{"compound": "AsTe₆Ti₂", "space_group": "C2/m", "method": "r²SCAN+rVV10", "absolute value of eQV_zz/h at the arsenic nucleus [MHz]": 32.5, "max. NQR freq. (As) [MHz]": 17.9}
{"compound": "YAgOSe", "space_group": "P4/nmm", "method": "GGA-PBEsol", "lowest zone-centre optic mode frequency (negative when imaginary) [cm-1]": 32.60}
{"compound": "Cl₁₀H₃₀Ir₂N₁₀Pt", "space_group": "C2/m", "method": "r²SCAN+rVV10", "m*_DOS (electrons) [m_e]": 1.4, "effective conduction band density of states (300 K) [cm⁻³]": 4.2e+19, "energy of the next conduction band above the lowest one [eV]": 0.46, "hole effective mass [m_e]": 11, "density-of-states mass m_d* for holes [m_e]": 9.4, "effective density of states in the valence band at room temperature [cm⁻³]": 7.3e+20}
{"compound": "HgMn5Cl12", "space_group": "C2/m", "method": "r²SCAN+U+rVV10", "m_h* along a [m_e]": 2.2, "effective hole mass parallel to b [m_e]": 2.2}
{"compound": "Na5AuO4", "space_group": "C2/m", "system": "at 600 K", "method": "r²SCAN", "frequency at 50% cumulative lattice thermal conductivity for 100 nm grains [cm-1]": 67, "frequency at 90% cumulative lattice thermal conductivity for 100 nm grains [cm-1]": 220}
{"compound": "CdIn2GeN4", "space_group": "I-42m", "method": "r²SCAN", "mean phonon frequency ⟨ω⟩ for Cd atoms [cm-1]": 123, "mean phonon frequency ⟨ω⟩ for In atoms [cm-1]": 160, "mean phonon frequency ⟨ω⟩ for Ge atoms [cm-1]": 269, "mean phonon frequency ⟨ω⟩ for N atoms [cm-1]": 536}
{"compound": "CrH₆LiNa₂", "space_group": "Fm-3m", "method": "r²SCAN shifted to the HSE06 gap", "E_onset (direct absorption, α = 10/μm) [eV]": 5.77, "α_dir(589 nm) [per μm]": 0.00, "ideal PCE at 0.5 μm absorber thickness (direct transitions only) [%]": 0.0}
{"compound": "La₂MgMnO₆", "space_group": "R-3", "method": "r²SCAN+U", "first-neighbor distance r(Mn–O) [Å]": 1.90, "first-neighbor distance r(Mg–O) [Å]": 2.04, "first-neighbor distance r(La–O) [Å]": 2.44}
{"compound": "As₄CsIr₄LaRu₄Si₄Sr₂", "space_group": "P4mm", "method": "r²SCAN", "particle elongation (Gibbs–Wulff construction)": 1, "Wulff shape flatness": 3.99, "percentage of total facet area from the dominant form in the equilibrium morphology [%]": 66, "average surface energy of the equilibrium crystal shape [J/m2]": 0.70, "formation energy of a 5 nm nanoparticle [eV atom⁻¹]": -0.674, "ECS sphericity": 0.68}
{"compound": "Co₈Ni₄Pd₃Pt", "space_group": "P3m1", "method": "HSE06", "remark": "doubtful", "mixing enthalpy with respect to P3m1 NiCo₂Pd and P3m1 NiCo₂Pt [meV/atom]": -46.7}
{"compound": "RuPt", "space_group": "Pmma", "system": "on the lattice of FePt", "method": "LDA", "electronic DOS in a window of about ±0.4 eV centered on the Fermi energy [states/eV per atom]": 1.398}
{"compound": "Fm-3m Pt(100)/P4₃2₁2 Cu₂S(101) interface", "method": "r²SCAN+rVV10", "remark": "this method failed a lab check: work of separation", "work of separation per unit area [J/m2]": 2.82}
{"compound": "LiMgMnO₁₂V₆", "space_group": "Imma", "method": "HSE06", "theoretical smallest direct gap [eV]": 1.95, "D_calc [g/cc]": 4.34, "energy relative to competing phases [meV/atom]": 14}
{"compound": "AgAuCa₂", "space_group": "Pmc2₁", "method": "r²SCAN", "principal component of the electric field gradient at the silver site [×10²¹ V/m²]": 5.35, "η_Q(Ag)": 0.91}
{"compound": "Sc3FeZn2", "space_group": "P4/mmm", "method": "r²SCAN", "magnetization [T]": 0.093, "spin polarization P at the Fermi energy [%]": -31}
{"compound": "AlO₃Sm perovskite", "method": "HSE06", "remark": "4f levels left out", "theoretical smallest direct gap [eV]": 6.37}
{"compound": "Ge₆₃Mo", "space_group": "P-43m", "method": "r²SCAN", "maximum magnetic moment on an individual atom [μB]": 1.38, "magnetization [T]": 0.00, "min(E_non-FM) − E_FM [meV per magnetic atom]": -4}
{"compound": "C₁₂H₈CuN₅S₂", "space_group": "P-1", "method": "r²SCAN+rVV10", "m*_DOS (electrons) [m_e]": 4.5, "effective conduction band density of states (300 K) [cm⁻³]": 2.4e+20, "energy of the next conduction band above the lowest one [eV]": 0.09, "hole effective mass [m_e]": 9.9, "density-of-states mass m_d* for holes [m_e]": 7.4, "effective density of states in the valence band at room temperature [cm⁻³]": 5.1e+20}
{"compound": "CaPtInSn", "space_group": "Cmc21", "method": "r²SCAN", "average Bader volume of Ca [Å3]": 14.2, "average Bader volume of Pt [Å3]": 27.4, "average Bader volume of In [Å3]": 23.3, "average Bader volume of Sn [Å3]": 25.6}
{"compound": "OS₄Sr₅", "space_group": "I4", "system": "conduction electrons", "method": "r²SCAN + spin-orbit coupling", "thermoelectric power at 900 K and a carrier density of 1e+18 cm⁻³ [uV/K]": -652, "thermoelectric power at 900 K and a carrier density of 1e+19 cm⁻³ [uV/K]": -454, "thermoelectric power at 900 K and a carrier density of 1e+20 cm⁻³ [uV/K]": -259, "thermoelectric power at 900 K and a carrier density of 1e+21 cm⁻³ [uV/K]": -90}
{"compound": "GeNb₂O₈Sr", "space_group": "C2/m", "system": "biaxially strained by -1% in the (001) plane", "method": "rev-vdW-DF2", "volume per atom [Å3/atom]": 14.9}
{"compound": "Cu₂GdO₄", "space_group": "C2/c", "method": "r²SCAN", "heat capacity per unit mass at room temperature [J/(g K)]": 0.397}
{"compound": "Fd-3m TiW(100) [bcc (100)] on Pnma BiF3(010)", "method": "r²SCAN+rVV10", "closest atomic contact across the interface [Å]": 1.99, "interfacial dipole shift [eV]": -0.97}
{"compound": "wurtzite OZn", "system": "zinc-vacancy-assisted migration of zinc-site scandium, charge state -1", "method": "RPA+ on r²SCAN's orbitals", "remark": "this method missed its lab check", "diffusion barrier in the (0 0 1) plane [eV]": 1.33}